PBEsol run on CsCl-type CsI finished: α_V/3 (300 K) = 50.77 ppm/°C, average Grüneisen parameter at 300 K = 2.176, C_p at 300 K = 54.58 J/(mol K), S(298.15 K) = 123.06 J/(mol K); vs measured: linear thermal expansion coefficient = 48.6 10⁻⁶/K (300 K), Grüneisen parameter = 2.01, heat capacity = 52.8 J/(mol K) (298 K), standard entropy = 123.05 J/(mol K) (298.15 K)
PET-OMAD-S (machine-learned potential) run on Ca6As2PI3 [No. 12] finished: α_V/3 (300 K) = 23.36 ppm/°C, average Grüneisen parameter at 300 K = 1.598, C_p at 300 K = 296.2 J/(mol K), S(298.15 K) = 471.4 J/(mol K)
PBE run on rock-salt RbCl [Fm-3m] finished: α_V/3 (300 K) = 41.44 ppm/°C, average Grüneisen parameter at 300 K = 1.633, C_p at 300 K = 52.10 J/(mol K), S(298.15 K) = 98.30 J/(mol K); vs measured: linear thermal expansion coefficient = 35.5 10⁻⁶/K (rocksalt, 293 K), Grüneisen parameter = 1.44, heat capacity = 50.6 J/(mol K) (283 K), standard entropy = 96 J/(mol K) (cubic, 298 K)
LDA run on B1 ScAs, at 15 GPa finished: α_V/3 (300 K) = 5.989 ppm/°C, average Grüneisen parameter at 300 K = 1.286, C_p at 300 K = 45.06 J/(mol K), S(298.15 K) = 50.30 J/(mol K)